Simulation summary

Within r2SCAN+rVV10, Au1 Br2 Cs1 F1 (space group I4/mmm) is found to have a shortest Au–F bond length of 1.99 Å, a shortest Au–Br bond length of 2.50 Å and a shortest Cs–Br bond length of 3.67 Å.

Bi2 La1 Pd2 (space group P2<sub>1</sub>/m) was studied in r2SCAN+rVV10, where its shortest Pd–Bi bond length equals 2.65 Å and its shortest La–Pd bond length equals 3.11 Å.

ZnBeSe2 (space group Pna21) was studied in r²SCAN, where its shortest Be–Se bond length equals 2.23 Å and its shortest Zn–Se bond length equals 2.44 Å.

Within r2SCAN+rVV10, Ag1 Hg2 I5 (space group P1) is found to have a shortest Hg–I bond length of 2.68 Å and a shortest Ag–I bond length of 2.77 Å.

B3 Ca4 Li1 N6 (space group Im-3m) was studied in r²SCAN, where its shortest B–N bond length equals 1.33 Å, its shortest Li–N bond length equals 2.21 Å and its shortest Ca–N bond length equals 2.54 Å.

MgAg4Al (space group Amm2) was studied in r²SCAN, where its shortest Ag–Al bond length equals 2.77 Å and its shortest Mg–Ag bond length equals 2.84 Å.

In1 Mn1 Sc1 Te3 (space group P2<sub>1</sub>/m) was studied in r2SCAN+rVV10, where its shortest Mn–Te bond length equals 2.68 Å, its shortest Sc–Te bond length equals 2.88 Å and its shortest In–Te bond length equals 3.28 Å.

Within r²SCAN, ZrVB3 (space group Cmcm) is found to have a shortest B–B bond length of 1.80 Å, a shortest V–B bond length of 2.28 Å and a shortest Zr–B bond length of 2.47 Å.

BaSrSi2 (space group Pmc21) was studied in r²SCAN, where its shortest Si–Si bond length equals 2.48 Å, its shortest Sr–Si bond length equals 3.33 Å and its shortest Ba–Si bond length equals 3.36 Å.

Within r²SCAN, Ga2 O1 Y4 (space group P2<sub>1</sub>/m) is found to have a shortest Y–O bond length of 2.19 Å and a shortest Y–Ga bond length of 2.96 Å.

Within r2SCAN+rVV10, Bi2 Ru1 Sc3 Y3 (space group P-62m) is found to have a shortest Sc–Ru bond length of 2.74 Å, a shortest Y–Ru bond length of 3.11 Å and a shortest Sc–Bi bond length of 3.18 Å.

Hg1 K1 Rb1 Se1 (space group F-43m) was studied in r2SCAN+rVV10, where its shortest K–Hg bond length equals 3.47 Å and its shortest Rb–Se bond length equals 3.47 Å.

Within r²SCAN, Bi2 O6 Sc1 Y1 (space group R3) is found to have a shortest Sc–O bond length of 2.08 Å, a shortest Y–O bond length of 2.19 Å and a shortest Bi–O bond length of 2.23 Å.

PrLuO3 (space group Pnma) was studied in r²SCAN, where its shortest Lu–O bond length equals 2.19 Å and its shortest Pr–O bond length equals 2.36 Å.

Cd4 K1 P3 (space group R-3m) was studied in r²SCAN, where its shortest Cd–P bond length equals 2.56 Å and its shortest K–P bond length equals 3.37 Å.

Within r2SCAN+rVV10, K4SnSiSe6 (space group P1) is found to have a shortest Si–Se bond length of 2.23 Å, a shortest Sn–Se bond length of 2.46 Å and a shortest K–Se bond length of 3.23 Å.

Within r²SCAN, Ca3Cu4Ge4 (space group Immm) is found to have a shortest Ge–Ge bond length of 2.49 Å, a shortest Cu–Cu bond length of 2.51 Å, a shortest Cu–Ge bond length of 2.51 Å and a shortest Ca–Ge bond length of 2.98 Å.

Within r²SCAN, Mg1 Pt6 Ta1 (space group P4/mmm) is found to have a shortest Pt–Pt bond length of 2.76 Å, a shortest Ta–Pt bond length of 2.76 Å and a shortest Mg–Pt bond length of 2.80 Å.

Within r2SCAN+rVV10, double perovskite caesium sodium bismuth chloride is found to have a shortest Bi–Cl bond length of 2.69 Å, a shortest Na–Cl bond length of 2.69 Å and a shortest Cs–Cl bond length of 3.81 Å.

Pt4 Si3 Y2 Zn1 (space group P-4m2) was studied in r²SCAN, where its shortest Pt–Si bond length equals 2.33 Å, its shortest Pt–Zn bond length equals 2.49 Å and its shortest Y–Pt bond length equals 3.14 Å.

Ba2 Bi2 In2 Sb1 (space group C2/m) was studied in r2SCAN+rVV10, where its shortest In–Sb bond length equals 2.84 Å, its shortest In–Bi bond length equals 3.20 Å and its shortest Ba–Sb bond length equals 3.34 Å.

Within r²SCAN, SrPd2GaAl (space group P4/nmm) is found to have a shortest Pd–Al bond length of 2.53 Å, a shortest Pd–Ga bond length of 2.58 Å and a shortest Sr–Pd bond length of 3.33 Å.

Within r²SCAN, As2 Eu1 Hf1 (space group R-3m) is found to have a shortest Hf–As bond length of 2.74 Å and a shortest Eu–As bond length of 2.99 Å.

Within r²SCAN, Hf2 O12 P2 S1 (space group Cc) is found to have a shortest S–O bond length of 1.46 Å, a shortest P–O bond length of 1.52 Å and a shortest Hf–O bond length of 1.98 Å.

Within r2SCAN+rVV10, AuBiSb (space group P213) is found to have a shortest Au–Sb bond length of 2.77 Å and a shortest Au–Bi bond length of 2.88 Å.

Within r²SCAN, Cu1 K1 O8 Re2 (space group P-3) is found to have a shortest Re–O bond length of 1.73 Å, a shortest Cu–O bond length of 2.10 Å and a shortest K–O bond length of 2.90 Å.

K3Ag(SO4)2 (space group P-3m1) was studied in r²SCAN, where its shortest S–O bond length equals 1.46 Å, its shortest Ag–O bond length equals 2.45 Å and its shortest K–O bond length equals 2.60 Å.

Within r²SCAN, Zr4Ru5Sn (space group P4/mmm) is found to have a shortest Ru–Sn bond length of 2.79 Å and a shortest Zr–Ru bond length of 2.80 Å.

Within r²SCAN, Y2CoRh (space group P4/mmm) is found to have a shortest Y–Co bond length of 2.95 Å and a shortest Y–Rh bond length of 2.95 Å.

Ba1 Ge1 Mo1 O5 (space group C2/c) was studied in r2SCAN+U, where its shortest Ge–O bond length equals 1.76 Å, its shortest Mo–O bond length equals 1.92 Å and its shortest Ba–O bond length equals 2.65 Å.

Br4 Ca1 Sr1 (space group P2/m) was studied in r2SCAN+rVV10, where its shortest Ca–Br bond length equals 2.90 Å and its shortest Sr–Br bond length equals 3.03 Å.

Within r²SCAN, NbMoNi6 (space group Pmm2) is found to have a shortest Ni–Ni bond length of 2.45 Å, a shortest Mo–Ni bond length of 2.51 Å and a shortest Nb–Ni bond length of 2.51 Å.